DFT results

monoclinic Y$_6$As$_3$P$_2$Te (C2/m, #12) was studied in DFT (r2SCAN), where its elastic constant (C46) equals -8.8 GPa.

Within DFT (r2SCAN), monoclinic Ti$_2$WAl$_2$ (C2/m, #12) (-2.4% biaxial strain in the (001) plane) is found to have a volume of 15.4 Å³/atom.

Nb3C (Pmn21) was studied in DFT (r2SCAN), where its volume equals 15.1 Å³/atom.

Within hybrid DFT (HSE06), orthorhombic KY(BH$_4$)$_4$ (Cmcm, #63) is found to have an electronic permittivity of 2.27, a refractive index of 1.51, a birefringence of 0.001, a reflectance below the gap of 0.041 and an electronic polarisability of 17.9 Å³ per formula unit.

NdCu3Fe4O12 (No. 204) (evaluated at temperature T = 600 K) was studied in r2SCAN+U, where its isotopically pure lattice thermal conductivity equals 5.1 W/(m K), its isochoric heat capacity equals 3.80 MJ/(m³ K), its heat capacity weighted anharmonic linewidth percent of frequency equals 3.4 and its cubic forces at classical thermal displacements percent of harmonic equals 20.

Within DFT-PBEsol, rhombohedral NaBiSe$_2$ (R-3m, #166) (on the lattice of NaErSe2) is found to have a lowest optical phonon at the zone centre (negative if imaginary) of 87.03 cm⁻¹.

Si on Al's site in Rb2NaAl6F21 (C2) (site 4c at 0.19 0.22 0.31) was studied in hybrid DFT (HSE06) (remark: By its imaginary polar vibration the perfect crystal would distort at 0 K, and these numbers are for the undistorted form), where its transition level above valence band (+1/-1) equals 7.95 eV and its transition level below conduction band (+1/-1) equals 1.61 eV.

Within DFT (r2SCAN), orthorhombic GdMgGaO$_4$ (Pnma, #62) is found to have a density of 6.93 g/cm³, an energy above competing phases of 86 meV/atom and a cohesive energy of 5.73 eV/atom.

LiP (P21/c) (at 300 K) was studied in DFT (r2SCAN), where its lattice thermal conductivity equals 2.1 W/(m K), its isotopically pure lattice thermal conductivity equals 2.1 W/(m K), its lattice thermal conductivity in 100 nm grains equals 1.8 W/(m K), its lattice thermal diffusivity equals 0.93 mm²/s, its isochoric heat capacity equals 2.29 MJ/(m³ K) and its heat capacity weighted anharmonic linewidth percent of frequency equals 4.7.

Within hybrid DFT (HSE06), Sb on Ga's site in amorphous Ga2O3 (mean over sites) (remark: this method failed its lab check; a learned potential made the glass; often metastable) is found to have a transition level above valence band (0/-1) of 4.63 eV and a transition level below conduction band (0/-1) of -0.90 eV.

Within hybrid DFT (HSE06), a-Si$_{0.64}$Al$_{0.31}$Sc$_{0.05}$O$_{1.82}$ (remark: a learned potential made the glass) is found to have a theoretical gap with tail states of 5.491 eV.

Within RPA+ on r2SCAN's orbitals, diffusion of interstitial Cl in ordered In$_{0.5}$Ga$_{0.5}$As (ordered zinc-blende, singly positive) (remark: not checked against measurements) is found to have a migration barrier (within the (0 0 1) plane) of 1.18 eV.